Simulation summary

At the r²SCAN level, Ba<sub>2</sub>La<sub>3</sub>Si<sub>3</sub>O<sub>12</sub>F in P6<sub>3</sub>/m, #176 shows a bulk modulus of 108 GPa.
According to PBEsol, MoGeSi in P4/mmm, #123 has a density of states within about 0.2 eV of the Fermi level of 0.147 states/eV per atom, a shear modulus (Hill average) of 166.3 GPa, a Young's modulus (Hill average) of 390.3 GPa, an elastic constant C11 of 374.5 GPa, an elastic constant C12 of 116.8 GPa and an elastic constant C13 of 93.66 GPa.
According to r²SCAN, antifluorite potassium oxide in Fm-3m, #225 has a calculated least direct gap of 2.77 eV.
At the r²SCAN level, MgZn<sub>4</sub> in Cmcm, #63 shows an absorption of a small sphere in water (400 to 700 nm) of 5.1 μm²/μm³ and an absorption of a small sphere in water (700 to 1350 nm) of 1.6 μm²/μm³.
At the r²SCAN+rVV10 shifted to the HSE06 gap level, C<sub>10</sub>H<sub>14</sub>MnO<sub>9</sub> in P-1, #2 shows a refractive index at long wavelengths of 1.66, an electronic permittivity of 2.76, a refractive index at 589 nm of 1.68, a birefringence at long wavelengths of 0.248, a birefringence at 589 nm of 0.264 and a Abbe number of 41.
According to r²SCAN, neutral V<sub>Sc</sub> in YScZnAl in F-43m, #216 (at the Sc-rich extreme) (remark: ends as Al on Sc's site beside a vacancy of Al) has a formation energy of 2.21 eV.
According to r²SCAN+D3(BJ), CuO<sub>2</sub>F in C222<sub>1</sub>, #20 (in the AuO<sub>2</sub>F lattice) has a mean distance to the nearest neighbour of 1.617 Å.
At the r²SCAN level, Ni₄TbSi in Cmmm shows a highest mode slope of 3.4 cm-1/GPa, a highest mode Gruneisen parameter of 1.46, a least Gruneisen parameter of modes from 50 cm-1 of 1.04 and a bulk modulus of 168 GPa.
According to r²SCAN+U+rVV10, MnTa2F12 in P-1 has a site moments (Mn) of 4.26 μB.
According to r²SCAN+rVV10 with HSE06 band edges, orthorhombic perovskite LaCrO₃(100) grown on cubic SrTiO₃(110) has a valence offset (film less substrate) of 0.686 eV and a conduction offset (film less substrate) of 1.76 eV.
At the r²SCAN level, SrZnPH in P4/nmm shows an electrons per atom (filled shells, Zn 3d) of 10, a band centre from the valence band top (filled shells, Zn 3d) of -7.19 eV, an electrons per atom (filled shells, P 3p) of 4.8, a band centre from the valence band top (filled shells, P 3p) of -2.40 eV, an electrons per atom (filled shells, H 1s) of 1.6 and a band centre from the valence band top (filled shells, H 1s) of -2.45 eV.
At the HISS level, the (110) surface of K2GeF6 in Fm-3m (5.8 Å film) shows a calculated smallest direct gap of 9.737 eV.
According to r²SCAN shifted to the HSE06 gap, Ga<sub>2</sub>O(PO<sub>4</sub>) in P-1, #2 has a refractive index at 589 nm (at 18° from c) of 1.86, a refractive index at 589 nm (at 41° from a) of 1.88 and a refractive index at 589 nm (at 23° from b) of 1.89.
According to r²SCAN+rVV10, Pt<sub>Li</sub> in Na<sub>2</sub>Li<sub>2</sub>RuO<sub>4</sub> in C2/m, #12 (site fraction 1/6) (remark: not the ground state) has a net spin moment of the cell of 7 μB and a largest spin moment on one atom of 1.387 μB.
At the r²SCAN+rVV10 level, Mn<sub>3</sub>Po<sub>2</sub>Te in Pmmn, #59 shows a largest atomic moment of 4.22 μB, a magnetisation of 0.00 T and a lead of parallel spins over the best other order of -321 meV per magnetic atom.
According to r²SCAN, GdSF in P4/nmm has a gap slope with pressure of -23.1 meV/GPa, a calculated gap slope with log volume of 2.57 eV, a calculated least direct gap slope with log volume of 2.57 eV, a log moment slope with log volume of 0.01 and a hydrostatic bulk modulus of 111 GPa.